Computed values

Cs2OsS4 (P21/m) by r2SCAN+rVV10 -> sizes of spin moments (with spin-orbit coupling, Os) 0.69 μB
tetragonal GaPt5P (P4/mmm), free holes by HSE06+SOC -> highest power factor over relaxation time (300 K) 0.61 ×10¹⁰ W/(m K² s), highest power factor over relaxation time (600 K) 1.6 ×10¹⁰ W/(m K² s), highest power factor over relaxation time (900 K) 2.2 ×10¹⁰ W/(m K² s)
rhombohedral AuSr2P (R3m) by r2SCAN -> elastic constant C33 52.43 GPa, elastic constant C44 15.13 GPa, Poisson's ratio (Hill average) 0.281, longitudinal speed of sound in a polycrystal 3.244 km/s, transverse speed of sound in a polycrystal 1.789 km/s, elastic Debye temperature 187.2 K
anti-K2NiF4-type K4OBr2, n-type carriers by r2SCAN+SOC -> Seebeck coefficient at 900 K (doping 1e+18 per cm³) -527 μV/K, Seebeck coefficient at 900 K (doping 1e+19 per cm³) -331 μV/K, Seebeck coefficient at 900 K (doping 1e+20 per cm³) -151 μV/K
monoclinic ZnAgPO4 (P21/c) by r2SCAN shifted to the HSE06 gap -> onset of direct absorption at 1 per μm 4.49 eV, calculated onset above band gap 0.90 eV, onset of direct absorption at 10 per μm 5.96 eV, direct absorption at 589 nm 0.00 per μm, efficiency of an ideal solar cell 0.5 μm thick by direct absorption 0.0 %
α-quartz SiO2, Ga atom occupying a Si lattice site adjacent to a N atom occupying an O lattice site by HSE06 (remark: the host may rearrange around Ga_Si–N_O(+3); Ga_Si–N_O(+3) may not be converged) -> metastable transition level above valence band (+3/+2) 1.08 eV, metastable transition level below conduction band (+3/+2) 6.70 eV
hexagonal ordered Hf0.75Zr0.25(10-12) (P63/mmc) by r2SCAN -> work function 3.58 eV
SnGe3W4O16 (R3) by r2SCAN -> net moment 0.00 μB/atom
trigonal SnTaHfTe6 (P3m1), ε_[11-20] = +1%, uniaxial by LDA -> density of states within about 0.2 eV of the Fermi level 0.520 states/eV per atom
scheelite SrWO4 (I41/a), interstitial W, in the growth that favours it most by r2SCAN with HSE06 band edges (remark: further charges may be stable) -> formation energy with Fermi level at valence band top (charge +4) -7.16 eV, formation energy with Fermi level at valence band top (charge +3) -5.25 eV, formation energy with Fermi level at valence band top (charge +2) -2.79 eV, formation energy with Fermi level at valence band top (charge 0) 4.85 eV
Zn2MoO4(TeO3) (P21), Te on Zn's site, site 2a at 0.02 0 0.26, in the growth that favours it most by r2SCAN with HSE06 band edges (remark: further charges may be stable) -> formation energy with Fermi level at valence band top (charge -2) 9.56 eV
trigonal ordered Na0.5Li0.5BeSb (P-3m1), ε_[11-20] = +2.4%, uniaxial by AM05 -> lowest optical phonon at the zone centre (negative if imaginary) 47.48 cm⁻¹
tetragonal Cs2N3Br (P4/mbm) by r2SCAN+rVV10 -> elastic constant (C11) 32.4 GPa, elastic constant (C12) 13.6 GPa, elastic constant (C13) 12.7 GPa, elastic constant (C33) 31.3 GPa, elastic constant (C44) 10.5 GPa, elastic constant (C66) 10.6 GPa
Co2Ni5In (I4/mmm) by r2SCAN (remark: the magnetic order is undecided) -> net moment 0.80 μB/atom
tetragonal Ni7CrAs2Te2 (I4/mmm) by r2SCAN -> electrons per atom (filled shells, As 4p) 3.7, band centre from the Fermi level (filled shells, As 4p) -3.94 eV, electrons per atom (filled shells, Te 5s) 1.9, band centre from the Fermi level (filled shells, Te 5s) -12.05 eV, electrons per atom (filled shells, Te 5p) 4.2, band centre from the Fermi level (filled shells, Te 5p) -4.11 eV
rhombohedral Hf3N (R-3c) by r2SCAN -> interband ε2 (3 eV) 13, interband ε2 (5 eV) 6.7
monoclinic ULiRbBr5 (C2/c) by HSE06 -> sizes of the largest moments within atomic spheres (U) 2.79 μB
Al2SiO5 (Pnnm), Si vacancy by HSE06 (remark: further charges may be stable) -> transition level above valence band (-2/-3) 4.34 eV, transition level below conduction band (-2/-3) 2.48 eV, transition level above valence band (-3/-4) 4.69 eV, transition level below conduction band (-3/-4) 2.14 eV
monoclinic Y2LaNa3Se6 (C2/m) by r2SCAN+rVV10 -> energy of formation -2.00 eV/atom
Y2Mg3Fe2 (Cmmm) by r2SCAN -> resistivity times mean free path along worst axis 38.7 ×10⁻¹⁶ Ω m²
orthorhombic SnSO4 (Pnma), n-type carriers by HSE06+SOC -> Seebeck coefficient at 900 K (doping 1e+18 per cm³) -708 μV/K, Seebeck coefficient at 900 K (doping 1e+19 per cm³) -510 μV/K, Seebeck coefficient at 900 K (doping 1e+20 per cm³) -315 μV/K, Seebeck coefficient at 900 K (doping 1e+21 per cm³) -138 μV/K
P21/m ZrSe3(001) on R-3m KLaO2(10-14) by r2SCAN+rVV10 with HSE06 band edges -> valence offset (film less substrate) -0.181 eV, conduction offset (film less substrate) -4.36 eV
Mg2RhGa8 (P4/mmm) by r2SCAN (remark: metallic, and in good metals electrons carry most of the heat) -> bulk over shear modulus 3.55, longitudinal sound speed 3.97 km/s, transverse sound speed 1.80 km/s, mean sound speed 2.02 km/s, Debye temperature 233 K, minimum lattice thermal conductivity 0.63 W/(m K)
trigonal SnScCsF6 (P3) by r2SCAN -> electrons per atom (filled shells, Cs 5p) 6.0, band centre from the valence band top (filled shells, Cs 5p) -5.80 eV, electrons per atom (filled shells, Sc 3d) 1.0, band centre from the valence band top (filled shells, Sc 3d) -3.70 eV, electrons per atom (filled shells, Sn 5s) 1.8, band centre from the valence band top (filled shells, Sn 5s) -2.77 eV
SrCaO2 (P4/mmm) by r2SCAN+U, scaled to measurement -> energy of Mn²⁺'s emission from r2SCAN+U 2.11 eV
cubic Co3Nb3C (Fd-3m) by r2SCAN -> states at the Fermi level per eV per atom of its element (Nb 4d) 0.82, states at the Fermi level per eV per atom of its element (Co 3d) 0.91, states at the Fermi level per eV per atom of its element (C 2p) 0.084
Cr2NiB2 (Immm), at 300 K by r2SCAN -> median free path (heat carriers) 62 nm, median speed (heat carriers) 4.6 km/s, median lifetime (heat carriers) 12 ps
triclinic C4H14F4N2O2V (P-1) by r2SCAN+rVV10 -> magnetisation 0.058 T
ZnBe3Te4 (P-43m) by r2SCAN -> mean linear thermal expansion (100 K) 3.6 ppm/K, mean linear thermal expansion (200 K) 7.1 ppm/K, mean linear thermal expansion (300 K) 8.7 ppm/K, mean linear thermal expansion (400 K) 9.5 ppm/K, mean linear thermal expansion (500 K) 9.9 ppm/K, mean linear thermal expansion (700 K) 10.3 ppm/K
monoclinic ordered ZnSiSb0.5As1.5 (C2), Ge atom occupying a Sb lattice site by a hydrogen-like model (on r2SCAN's band mass) (remark: a hydrogen-like estimate) -> defect's acceptor level, above the valence-band top 0.02 eV, defect's deepest level, from the nearer band edge 0.02 eV
orthorhombic ordered Mg0.8Zn0.2Se(150) (Cmc21) by r2SCAN -> surface energy 0.47 J/m2
La4CuZn3 (P4/mmm) by r2SCAN -> field gradient Vzz (Cu) -0.40 ×10²¹ V/m², field gradient's asymmetry (Cu) 0.00, quadrupole coupling size (Cu) 2.14 MHz, highest NQR line (Cu) 1.07 MHz